DFT results

Calculations on monoclinic holmium nickel oxide with r2SCAN+U (remark: 4f moments left out) yield a total magnetic moment per formula unit of 1.0 μB.

With r2SCAN+U, we obtain for K2Ba4Ni5TeO18 in P-3m1, trigonal a magnetic moment of 0.00 μB/formula unit.

With DFT-r2SCAN, we obtain for HoMn2PN in Cmcm, orthorhombic (remark: 4f moments left out) a magnetic moment per formula unit of 0.00 μB.

With DFT-r2SCAN, we obtain for ZrFeAl4 in Cmme, orthorhombic a magnetic moment of 0.00 μB per formula unit.

Calculations on SrTa2Si4O14 in Cm, monoclinic with DFT-r2SCAN yield a total spin moment per formula unit of 0.00 μB.

Calculations on Pr2IrPt3 in R-3m, rhombohedral with DFT-r2SCAN (remark: 4f moments left out) yield a net magnetic moment per formula unit of 0.00 μB.

With DFT-r2SCAN, we obtain for PrPa2O6 in P-3m1 (remark: 4f moments left out; the magnetic order is undecided) a total spin moment of 1.00 μB per formula unit.

Calculations on LaPO4 in P6422 with DFT-r2SCAN yield a magnetic moment per formula unit of 0.00 μB.

With DFT-r2SCAN, we obtain for Mg10Zn3Ga3 in P-62m, hexagonal a magnetic moment of 0.00 μB per formula unit.

With r2SCAN+rVV10, we obtain for YAgPo2 in P-421m a magnetic moment of 0.00 μB per formula unit.

Calculations on PbMnO3 in Pm-3m with DFT-r2SCAN yield a net moment of 0.00 μB per formula unit.

With DFT-PBE, we obtain for Y3Pt4Al4 in Immm, orthorhombic a total spin moment per formula unit of 0.00 μB.